Calculated properties

## TlPuSn$_2$Cl$_8$ (P-1)
r²SCAN+rVV10 results
local magnetic moment on Pu: 4.71 μB

## Cs2KVBr6 (Fm-3m)
r²SCAN+U+rVV10 results
local magnetic moment on V: 1.84 μB

## La$_4$NiZn (P2$_1$/m)
r2SCAN meta-GGA results
local magnetic moment on Zn: -0.04 μB

## Rb$_4$MnPu$_3$S$_8$ (R-3m)
r²SCAN+rVV10 results
local magnetic moment on Mn: -4.46 μB
local magnetic moment on Pu: 4.49 μB

## Na2MnTiSe4 (P2/m)
r2SCAN meta-GGA results
local magnetic moment on Mn: 4.27 μB
local magnetic moment on Ti: 0.40 μB

## Fe2NiPt4Cu (P4mm)
r2SCAN meta-GGA results
local magnetic moment on Ni: 1.04 μB
local magnetic moment on Cu: 0.05 μB

## K$_4$YNp$_3$Se$_8$ (R-3m)
r²SCAN+rVV10 results
local magnetic moment on Np: 3.75 μB

## RbNaPuBr6 (P-31c)
r²SCAN+rVV10 results
local magnetic moment on Pu: 4.01 μB
local magnetic moment on Br: -0.03 μB

## LaPdO3 (R-3c)
r2SCAN meta-GGA results
local magnetic moment on Pd: 0.17 μB

## Na₂FeU₂(C₂O₄)₆·4H₂O (P-1)
r²SCAN+U results
local magnetic moment on Fe: 3.54 μB
local magnetic moment on U: 1.74 μB

## V4InGeN2 (P-6m2)
r2SCAN meta-GGA results
local magnetic moment on In: -0.05 μB
local magnetic moment on Ge: 0.05 μB

## CaPuO$_2$(SeO$_3$)$_2$ (P-1)
r2SCAN meta-GGA results
local magnetic moment on Pu: 1.64 μB

## Cu2NiF5 (Cmcm)
r²SCAN+U results
local magnetic moment on Cu: 0.42 μB
local magnetic moment on Ni: 1.73 μB

## PbMnNpO$_5$ (P-1)
r²SCAN+U results
local magnetic moment on Mn: 3.98 μB

## Ag3CrCl7 (Cm)
r²SCAN+U+rVV10 results
local magnetic moment on Cr: 2.72 μB

## CrTi$_5$(PO$_4$)$_6$ (P1)
r²SCAN+U results
local magnetic moment on Cr: -2.37 μB

## RbWO(P$_2$O$_7$) (P2$_1$/c)
r²SCAN+U results
local magnetic moment on W: 0.35 μB

## HfNi$_4$Pd (F-43m)
r2SCAN meta-GGA results
local magnetic moment on Hf: -0.08 μB
local magnetic moment on Ni: 0.36 μB
local magnetic moment on Pd: 0.04 μB

## Mn7CrO16 (P2/m)
r²SCAN+U results
local magnetic moment on Cr: 1.80 μB

## CaPu$_2$Br$_6$ (C2/m)
r²SCAN+rVV10 results
local magnetic moment on Pu: 5.48 μB

## NaTlNiF$_6$ (P-31c)
r²SCAN+U results
local magnetic moment on Ni: 1.75 μB
local magnetic moment on F: 0.03 μB

## CsRb2CrO4 (I-42m)
r²SCAN+U results
local magnetic moment on Cr: 0.78 μB

## K$_2$BaPuBr$_8$ (P2/m)
r²SCAN+U results
local magnetic moment on Pu: 4.05 μB

## K$_2$NaNiF$_6$ (I4/mmm)
r²SCAN+U results
local magnetic moment on Ni: 0.89 μB